Task: estimate the DFT (r2SCAN) result for Sc2TiO5 (Cmcm).
Answer: density 3.62 g/cm³ and cohesive energy 7.02 eV/atom

Q: What does DFT (r2SCAN) give for InHg3Ni (R-3m)?
A: The density is 11.55 g/cm³, the cohesive energy is 1.72 eV/atom and the states at Fermi level is 0.59 per eV per atom.

Q: What does DFT (PBE) give for PbRu2La5 (I4/mcm)?
A: The formation energy is -0.38 eV per atom.

Q: What does PBE+D3(BJ) give for Zr2Br5Cl3 (P1) (+1.2% biaxial strain in the (010) plane)?
A: The longest distance from Cl to its first shell of neighbours is 2.682 Å and the strain normal to the (010) plane is -0.455 %.

Q: What does DFT (r2SCAN) give for V2SrBa2O8 (R-3m)?
A: The density is 4.97 g/cm³, the energy above competing phases is 2 meV/atom and the cohesive energy is 6.06 eV/atom.

Task: estimate the r²SCAN+D4 result for ZrNbS6 (Pm).
Answer: volume 20.2 Å³ per atom

Task: estimate the DFT (r2SCAN) result for Zr2Li3NaN4 (P-3m1).
Answer: static dielectric constant 42.2

Q: What does DFT (r2SCAN) give for Fe4TiSi3 (P4/mmm)?
A: The magnetic moment is 0.00 μB per atom.

Q: What does r²SCAN, quasi-harmonic to first order give for Tb2BaO4 (Pnma)?
A: The mean linear thermal expansion at 300 K by r2SCAN is 9.6 10⁻⁶/K, the mean linear thermal expansion from 300 to 1000 K by r2SCAN is 10.6 10⁻⁶/K, the mean Grüneisen parameter at 300 K by r2SCAN is 1.55 and the thermal pressure coefficient at 300 K by r2SCAN is 3.48 MPa/K.

Task: estimate the DFT (PBE) result for Be2NF (Ima2).
Answer: magnetic moment 0.00 μB per atom

Q: What does DFT (r2SCAN) give for ZnMg2Cl6 (Cm)?
A: The calculated least direct gap is 4.51 eV.

Task: estimate the rVV10 result for a 2D form of ReMoS3Se (Pm) (2 ML).
Answer: cleavage energy 0.51 J/m²